Formula  Symmetry  Method  Remark  Total magnetic moment per formula unit [μB]
Sr15RhGe16O48  No. 42  r2SCANh  the magnetic order is undecided  3.00
AcBN2  No. 2  r2SCAN+rVV10  -  0.00
potassium silver bromide KAgBr3  No. 62  r2SCAN meta-GGA  -  0.00
copper ruthenium oxide CuRuO4  No. 30  r2SCAN meta-GGA  -  0.00
CaBi3O4Te2  No. 38  r2SCAN meta-GGA  -  0.00
Yb5Pt2  C2/c  r2SCAN meta-GGA  -  0.00
gallium aluminum nitride GaAl2N3  No. 8  HSE06 hybrid DFT  -  0.00
barium aluminum germanide Ba7Al4Ge9  No. 42  r2SCAN+rVV10  -  0.00